Computed values

When SrMgBi$_{2}$ in I4/mmm is calculated with r2SCAN+rVV10, the formation energy is -0.7 eV/atom. When fcc titanium is calculated with DFT (PBE), the lattice constant a is 4.105 Å, the density is 4.598 g/cm³, the mean distance to the nearest neighbour is 2.902 Å and the shortest distance between two atoms is 2.902 Å. In the lab, Ti (fcc, Fm-3m) shows a = 4.116 Å (film, nanostructure, nanocrystalline, ECR plasma sputtered on NaCl, X-ray and electron diffraction). In the lab, Ti (α, hexagonal, P63/mmc) shows a density of 4.5 g/cm³. When Zn$_{3}$Be$_{2}$O$_{5}$ in Cmc2$_{1}$ is calculated with DFT (PBE), the density is 4.96 g/cm³ and the cohesive energy is 4.55 eV/atom. We ran r2SCAN meta-GGA on DyScCuAg$_{3}$ in P4mm and found that its formation energy is -0.3 eV/atom. We ran rVV10 on a sheet of TaTi$_{2}$Se$_{6}$ in C2/m (1-layer-thick film) and found that its cleavage energy is 0.4 J/m2. We ran r2SCAN meta-GGA on Sc$_{2}$FeOs$_{3}$ in P6$_{3}$/mmc and found that its density is 12.34 g/cm³, its energy above competing phases is 4 meV/atom, its cohesive energy is 6.57 eV/atom and its states at Fermi level is 0.61 per eV per atom. When HgCoF8 in C2/m is calculated with r2SCAN+U, the volume is 14 Å³/atom. When LiMn$_{2}$CuAs$_{2}$ in P4$_{2}$/nmc is calculated with r2SCAN, averaged at 300 K, the mean hole mass is 0.96 mₑ. When Cr$_{3}$RhN in Pm$\bar{3}$m is calculated with r2SCAN meta-GGA, the largest atomic moment is 2.32 μB, the magnetisation is 0.00 T, the size of the spin polarisation at Fermi level is 0.0 % and the lead of parallel spins over the best other order is -325 meV per magnetic atom. When In6P2SbAs3 in Pm is calculated with SevenNet-l3i5 (machine-learned potential), the shear modulus (Hill average) is 22.99 GPa, the Young's modulus (Hill average) is 59.33 GPa, the highest zone-centre vibration of the computed cell is 305.0 cm⁻¹, the energy of mixing from In3PAs2 and In3PSb2 in the Pmm2 structure is 3.690 meV/atom, the Poisson's ratio (Hill average) is 0.290 and the Vickers hardness (empirical estimate) is 3.472 GPa. We ran DFT (PBE) on SmHg in Pm$\bar{3}$m (remark: 4f levels left out) and found that its calculated band gap is 0.0 eV. We ran DFT (PBE) on Mg$_{2}$TiZrO$_{6}$ in R3 and found that its hole mass (harmonic mean over directions) is 2.724 m_e. When Be$_{3}$B$_{11}$C$_{2}$ in Cm is calculated with r2SCAN meta-GGA, the density is 2.44 g/cm³, the energy above competing phases is 107 meV/atom, the cohesive energy is 6.00 eV/atom and the states at Fermi level is 0.16 per eV per atom. When Pd3Al7 in Im-3m is calculated with a learned potential, quasi-harmonic to first order, on a structure that the potential relaxed and DFT didn't, the mean linear thermal expansion at 300 K by a learned potential is 8.8 10⁻⁶/K, the mean linear thermal expansion from 300 to 1000 K by a learned potential is 9.6 10⁻⁶/K, the mean Grüneisen parameter at 300 K by a learned potential is 1.38, the thermal pressure coefficient at 300 K by a learned potential is 3.15 MPa/K, the thermal expansion along a at 300 K by a learned potential is 8.8 10⁻⁶/K and the thermal expansion along b at 300 K by a learned potential is 8.8 10⁻⁶/K. We ran r2SCAN meta-GGA on LuPaO$_{4}$ in R$\bar{3}$m and found that its volume is 13 Å³/atom. We ran r2SCAN+rVV10 on Ca$_{2}$EuPbO in P4/mmm and found that its volume is 23 Å³/atom. When the point defect Hf$_{\mathrm{Zr}}$ in CaZrO$_{3}$ (calcium zirconate) in P3m1 (ε$_{biaxial}$ = +2%, strain plane (0001) in the ordered-cell basis, doping level 1/6) is calculated with SevenNet-0 (machine-learned potential), the substitution energy is -0.6 eV. We ran DFT (PBE) on Tm$_{2}$OsIr$_{3}$B$_{4}$ in C2 and found that its volume is 15 Å³/atom. When a sheet of P2Se3 in P21/c (2 layers) is calculated with PBE+D3(BJ), the cleavage energy is 0.4 J/m2. We ran DFT (PBEsol) on Os (osmium) in P6$_{3}$/mmc (shear strain of +2.25% between the [0001] and [1$\bar{1}$00] directions) and found that its phonon-limited resistivity at 300 K is 7 μΩ cm. As measured, unstrained Os (hexagonal, P63/mmc) has a resistivity of 9.5 μΩ cm (298 K). We ran DFT-LDA on a sheet of GeBi2Te4 in R3m (1 layer) and found that its cleavage energy is 0.3 J/m2. We ran HSE06 hybrid DFT on CuScTe2 in P3m1 and found that its calculated least direct gap is 1.49 eV. We ran r2SCAN meta-GGA on K$_{7}$Ni$_{2}$Cl$_{4}$F$_{7}$ in I4/mmm and found that its net magnetic moment is 0.0 μB/atom. We ran DFT (PBE) on ZnIn2 in Fm-3m and found that its volume is 25 Å³/atom. When InOCl in Pmmn is calculated with r2SCAN+rVV10, the hole mass in the heaviest direction is 15.4 mₑ, the holes' distance to the next band at their edge is 0.00 eV, the electrons' least distance to the next band, among the states near their edge is 2.57 eV, the holes' least distance to the next band, among the states near their edge is 0.00 eV, the electron mass in the lightest direction within the layers is 0.30 mₑ and the ratio of the heaviest to the lightest electron mass within the layers is 1.1. When Na$_{6}$OS$_{2}$ in R$\bar{3}$ is calculated with r2SCAN meta-GGA, the density is 1.93 g/cm³ and the cohesive energy is 2.84 eV/atom. When LiAgSe in F$\bar{4}$3m is calculated with r2SCAN meta-GGA, the Fröhlich coupling α of the electrons is 0.49, the binding of the electrons' large polaron is 14.1 meV, the Fröhlich coupling α of the holes is 1.16, the binding of the holes' large polaron is 33.5 meV, the mean energy of the longitudinal polar phonons is 28 meV and the electronic permittivity behind the polarons is 7.25. When rock-salt SrO in Fm-3m is calculated with r2SCAN, Reuss's bound at 300 K, the Reuss bulk modulus at 300 K by r2SCAN is 89 GPa. In experiments on it, the bulk modulus is 84.4 GPa (240 K, from single-crystal elastic constants). We ran r2SCAN+rVV10 on Hg$_{3}$Se$_{2}$F$_{2}$ in I2$_{1}$3 and found that its formation energy is -0.9 eV/atom. We ran r2SCAN+rVV10 on CaCu$_{2}$Si$_{2}$ in I4/mmm and found that its density is 4.66 g/cm³, its energy above competing phases is -35 meV/atom, its cohesive energy is 4.46 eV/atom and its states at Fermi level is 0.29 per eV per atom. When UPt$_{2}$GaSi in P4/nmm is calculated with r2SCAN meta-GGA, the largest atomic moment is 2.43 μB, the magnetisation is 0.00 T, the size of the spin polarisation at Fermi level is 0.0 % and the lead of parallel spins over the best other order is -16.5 meV per magnetic atom. When ordered AlAs$_{0.5}$P$_{0.5}$ in P$\bar{4}$m2 (m/n superlattice, m = 1, n = 1) is calculated with r2SCANh, the calculated band gap is 2.0 eV.